Computed values

| crystal | symmetry | case | functional | remark | result | expt. |
|---|---|---|---|---|---|---|
| FeRu | Fd-3m | - | optB88-vdW | not the ground state | density of states within about 0.2 eV of the Fermi energy 1.235 states/eV per atom; degree of spin polarisation around E_F 11.95 %; maximum atom-resolved spin moment 2.034 Bohr magnetons | - |
| 3R-CaSi₂ | - | -2.4% strain applied along the [11̄00] axis | PBE | - | density of states within about 0.2 eV of the Fermi energy 0.226 states/eV per atom; average Fermi velocity 4.110 10⁵ m/s; orientationally averaged unscreened plasma frequency 2.484 eV; ρ_0λ averaged over transport directions 41.04 10⁻¹⁶ Ω m² | - |
| Ti₂CGa | #194 | at the lattice parameters of Ti₂CSn | r²SCAN | - | density of states within about 0.2 eV of the Fermi energy 0.333 states/eV per atom | - |
| Ta2Ag | P-3m1 | - | RPBE | - | density of states within about 0.2 eV of the Fermi energy 0.732 states/eV per atom; average Fermi velocity 4.860 10⁵ m/s | - |
| L12 ScAl₃ | #221 | +2.4% (111) biaxial strain, out-of-plane dimension fixed | PBE | - | density of states within about 0.2 eV of the Fermi energy 0.362 states/eV per atom; average Fermi velocity 6.582 10⁵ m/s; E_strain 12.37 meV/atom; avg. in-plane stress (+ = tension) 4.492 GPa | - |
| BaY₂MnO₅ | #71 | -1.6% strain applied along the [100] axis | PBEsol | - | density of states within about 0.2 eV of the Fermi energy 0.231 states/eV per atom; degree of spin polarisation around E_F -50.70 %; maximum atom-resolved spin moment 3.628 Bohr magnetons | - |
| SrZn₂Sb₂ | #164 | at the lattice parameters of CaZn₂Sb₂ | r²SCAN | doubtful | density of states within about 0.2 eV of the Fermi energy 0.017 states/eV per atom | - |
| TiMo₃ | #65 | - | AM05 | - | density of states within about 0.2 eV of the Fermi energy 0.872 states/eV per atom; average Fermi velocity 4.547 10⁵ m/s | - |
| B2 CoAl | Pm-3m | - | LDA | - | density of states within about 0.2 eV of the Fermi energy 0.399 states/eV per atom; average Fermi velocity 3.389 10⁵ m/s; shear modulus (VRH average) 126.5 GPa; Hill-averaged Young's modulus 315.4 GPa; elastic constant C11 324.4 GPa; elastic constant C12 149.5 GPa | Young's modulus = 294 GPa (B2) |
| D022 NbPd₃ | #139 | +2.4% (100) biaxial strain, out-of-plane dimension fixed | PBE | - | density of states within about 0.2 eV of the Fermi energy 0.511 states/eV per atom; average Fermi velocity 4.324 10⁵ m/s; E_strain 22.66 meV/atom; avg. in-plane stress (+ = tension) 8.984 GPa | - |
| Nb₂ZrC₃ | #164 | at the lattice parameters of Hf₂ZrC₃ | rev-vdW-DF2 | - | density of states within about 0.2 eV of the Fermi energy 0.330 states/eV per atom | - |
| TiNbN | P3m1 | - | PBE | - | density of states within about 0.2 eV of the Fermi energy 0.307 states/eV per atom; average Fermi velocity 2.885 10⁵ m/s | - |
| RuNiAl2 | P4/mmm | (110) surface, 6.3 Å film | PBE | - | density of states within about 0.2 eV of the Fermi energy 0.483 states/eV per atom | - |
| ZrSeTe | - | sheet, two layers, turned 180°, Se over Zr | PBEsol | - | density of states within about 0.2 eV of the Fermi energy 0.272 states/eV per atom | - |
| CaF2-type PtGa₂ | - | -1% isotropic strain within the (110) plane | PBEsol | - | density of states within about 0.2 eV of the Fermi energy 0.375 states/eV per atom; average Fermi velocity 10.63 10⁵ m/s; orientationally averaged unscreened plasma frequency 8.302 eV; ρ_0λ averaged over transport directions 8.041 10⁻¹⁶ Ω m²; avg. in-plane stress (+ = tension) -1.468 GPa | - |
| HfTiN2 | Pmmn | -1.5% biaxial strain in the (001) plane | PBEsol | - | density of states within about 0.2 eV of the Fermi energy 0.355 states/eV per atom | - |
| Ta₂NbN₃ (010) | #38 | 7.3 Å thick layer | r²SCAN | - | density of states within about 0.2 eV of the Fermi energy 0.489 states/eV per atom | - |
| MgGeSe₃ | #148 | - | LDA | - | density of states within about 0.2 eV of the Fermi energy 0.100 states/eV per atom | - |
| nickeline (NiAs) | P63/mmc | - | LDA | - | density of states within about 0.2 eV of the Fermi energy 0.569 states/eV per atom | - |
| ScAuGe | #186 | 2.5 GPa | r²SCAN | doubtful | density of states within about 0.2 eV of the Fermi energy 0.136 states/eV per atom | - |
| MnP-type PdSi | - | - | r²SCAN | - | density of states within about 0.2 eV of the Fermi energy 0.224 states/eV per atom | - |
| Pt₃Se₄Te₂ | - | 2D sheet, two monolayers in the same orientation, selenium above selenium | LDA | doubtful | density of states within about 0.2 eV of the Fermi energy 0.289 states/eV per atom | - |
| beta-MoB | #63 | - | PBEsol | - | density of states within about 0.2 eV of the Fermi energy 0.450 states/eV per atom; average Fermi velocity 5.744 10⁵ m/s; orientationally averaged unscreened plasma frequency 6.847 eV; ρ_0λ averaged over transport directions 7.088 10⁻¹⁶ Ω m² | - |
| ordered MoGe₀.₅Si₁.₅ | #99 | - | PBEsol | - | density of states within about 0.2 eV of the Fermi energy 0.101 states/eV per atom; shear modulus (VRH average) 177.1 GPa; Hill-averaged Young's modulus 414.1 GPa; elastic constant C11 392.5 GPa; elastic constant C12 121.8 GPa; elastic constant C13 94.01 GPa | - |
| γ-VH2 | Fm-3m | - | vdW-DF-cx | - | density of states within about 0.2 eV of the Fermi energy 0.466 states/eV per atom; average Fermi velocity 3.481 10⁵ m/s; orientationally averaged unscreened plasma frequency 5.097 eV; ρ_0λ averaged over transport directions 7.094 10⁻¹⁶ Ω m² | - |
| MoSi2-type TaNi₂ | - | - | WC | - | density of states within about 0.2 eV of the Fermi energy 0.438 states/eV per atom; average Fermi velocity 4.203 10⁵ m/s | - |
| CrMoC₂ | #166 | -2% isotropic strain within the (0001) plane | PBE | - | density of states within about 0.2 eV of the Fermi energy 0.560 states/eV per atom; average Fermi velocity 3.421 10⁵ m/s; degree of spin polarisation around E_F 36.15 %; maximum atom-resolved spin moment 1.802 Bohr magnetons; E_strain 12.02 meV/atom; avg. in-plane stress (+ = tension) -10.05 GPa | - |
| HfSTe | - | sheet, two layers, turned 180°, Te over S | PBE+D3(BJ) | - | density of states within about 0.2 eV of the Fermi energy 0.217 states/eV per atom; interlayer binding energy of the bilayer 0.280 J m⁻² | - |
| Mn3Co3Sn2 | P4mm | - | PBE | not the ground state | density of states within about 0.2 eV of the Fermi energy 1.107 states/eV per atom; degree of spin polarisation around E_F -37.49 %; maximum atom-resolved spin moment 2.670 Bohr magnetons | - |
| D022 TaNi3 | I4/mmm | - | PBEsol | - | density of states within about 0.2 eV of the Fermi energy 0.371 states/eV per atom; average Fermi velocity 4.418 10⁵ m/s; shear modulus (VRH average) 104.9 GPa; Hill-averaged Young's modulus 275.4 GPa; elastic constant C11 335.9 GPa; elastic constant C12 218.0 GPa | - |
| IrRu₅ | #187 | - | PBE | - | density of states within about 0.2 eV of the Fermi energy 0.859 states/eV per atom | - |
| PdAuSnSb | #156 | - | PW91 | - | density of states within about 0.2 eV of the Fermi energy 0.415 states/eV per atom; average Fermi velocity 8.489 10⁵ m/s | - |